Simulation summary

InPt₆Zr (space group P4/mmm, #123) was studied in r²SCAN, where its average imaginary part of the interband relative permittivity (800–2500 nm) equals 28. Within HSE06 + SOC, electrons as charge carriers in AuF₆Li (space group R3̄, #148) (remark: The electrons are so heavy that they may hop rather than move in bands, which the calculation assumes) is found to have a thermoelectric power (TEP) at 900 K with doping of 1e+18 per cubic centimetre of -901 μV/K, a thermoelectric power (TEP) at 900 K with doping of 1e+19 per cubic centimetre of -703 μV/K, a thermoelectric power (TEP) at 900 K with doping of 1e+20 per cubic centimetre of -504 μV/K and a thermoelectric power (TEP) at 900 K with doping of 1e+21 per cubic centimetre of -304 μV/K. Within r²SCAN, Ca₃Pd₈Sr (space group R3m, #160) is found to have an average imaginary part of the interband relative permittivity (800–2500 nm) of 34. Al₄AuLa₂Pt₃ (space group P4̄m2, #115) was studied in r²SCAN, where its Im ε_inter at ħω = 0.5 eV equals 81, its Im ε_inter at ħω = 0.75 eV equals 50, its Im ε_inter at ħω = 1 eV equals 31, its Im ε_inter at ħω = 1.25 eV equals 25, its Im ε_inter at ħω = 1.5 eV equals 23 and its Im ε_inter at ħω = 2 eV equals 12. Within r²SCAN, CuGeTm(101̄0) surface (space group P6₃/mmc, #194) (outermost layer CuGe, subsurface 2 Tm) is found to have a mean in-plane tensile surface stress of 2.2 N/m. Within r2SCAN + SOC, C₃₀H₂₂Cl₂N₂O₄Pt (space group P1̄, #2) is found to have a valence-band spin splitting Δv of 0.00 meV, a VB spin-splitting coefficient α of 0.00 eV Å, a spin-splitting energy ΔE (CB) of 0.00 meV and a spin-splitting parameter α of the conduction band of 0.00 eV Å. NOZr₄ (space group I4₁md, #109) was studied in Meep, on r2SCAN, where its wire grid polariser extinction ratio (ER) at 365 nm equals 25.5 dB and its TM transmittance of the wire grid at 365 nm equals 65 %. F on O's site next to a vacancy of Sc in cubic Sc2O3 (space group Ia-3) was studied in HSE (remark: the host may rearrange around F_O–v_Sc(+1)), where its metastable (0/+) level relative to the valence band maximum equals 1.81 eV and its metastable (0/+) level's depth below the conduction band minimum equals 3.88 eV. Ga₂IrLi₂Nb₂Os (space group P4̄m2, #115) was studied in r²SCAN, where its volume-specific absorption cross-section σ_abs/V of a small sphere in H₂O (400–700 nm) equals 9.4 μm²/μm³ and its volume-specific absorption cross-section σ_abs/V of a small sphere in H₂O (700–1350 nm) equals 1.9 μm²/μm³. Within r²SCAN, Mn2Cu5Au5 (space group C2/m) is found to have an absolute local spin moment on Mn including SOC of 4.16 Bohr magnetons. HfMnZn₄ (space group F4̄3m, #216) was studied in r²SCAN, where its Im ε_inter at ħω = 3 eV equals 15 and its Im ε_inter at ħω = 5 eV equals 9.4. Within r2SCAN+rVV10 with HSE06 band edges, a substitutional N impurity at the S site (N_S) in GeInS₃ (space group P3̄1m, #162) is found to have a spectral width of the emission at T = 300 K (h⁺ capture, initial q = -1) of 0.38 eV. Ga₂NP (space group Pmn2₁, #31) was studied in GGA-PBEsol, where its E_f equals -0.3 eV atom⁻¹. La2Ni2Te (space group P-6m2) was studied in r2SCAN+rVV10, where its elastic stiffness constant C11 equals 99.1 GPa, its elastic stiffness constant C12 equals 61.6 GPa, its elastic stiffness constant C13 equals 53.7 GPa, its elastic stiffness constant C33 equals 128 GPa and its elastic stiffness constant C44 equals 10.4 GPa. Within r2SCAN+rVV10, La2BiAs3 (space group Imm2) is found to have an energy above the convex hull of 41 meV per atom, an E_coh of 4.56 eV atom⁻¹, a density ρ of 6.79 g cm⁻³ and a formation energy per atom including spin-orbit coupling of -1.169 eV atom⁻¹. Within HSE, Li₂SeO₄·H₂O(001) surface (space group P2₁, #4) (outermost layer H, subsurface O, from the bulk band edges) is found to have a CBM depth below vacuum of 2.3 eV.